DFT results

compound & space group & case & functional & remark & result \\
\hline
diamond (carbon) & - & substitutional gold & r2SCAN with HSE06 band edges & - & Franck-Condon shift dFC for capture of an electron by a center of charge +1 0.19 eV; average phonon energy for electron capture in charge state +1 77 meV; emission bandwidth at 300 K for electron capture by a center of charge +1 0.30 eV \\
a-Ge14S63Se23 & - & - & r2SCAN with HSE06's shift & a learned potential made the glass & real part of the refractive index at 1550 nm 2.167 \\
InGaS3 & Cmc21 & at 600 K & r2SCAN+rVV10 & - & median MFP of heat-carrying phonons 51 nm; median phonon group velocity (heat-carrying modes) 2.4 km s⁻¹; median lifetime of heat-carrying phonons 18 ps \\
orthorhombic Ga2In3As3Sb2 & Imm2 & (010) surface plane, thickness t = 8.7 Å & r²SCAN & - & E_vac − E_CBM 4.08 eV \\
Ge2N2S & Cmc21 & - & GGA-PBEsol & - & cell volume per atom 15.8 Å³ per atom \\
triclinic C18H14OS2 & P-1 & - & r2SCAN+rVV10 & - & formation enthalpy -0.02 eV atom⁻¹ \\
hexagonal Bi2Ge3O9 & P63/m & absolute temperature 300 K & r²SCAN & - & median MFP of heat-carrying phonons 14 nm; median phonon group velocity (heat-carrying modes) 2.0 km s⁻¹; median lifetime of heat-carrying phonons 6.6 ps \\
tetragonal CoPbNa2O4 & I-4 & - & r2SCAN+U shifted to the HSE06 gap & - & ordinary refractive index at 589 nm 2.47; refractive index along the c axis at 589 nm 2.03 \\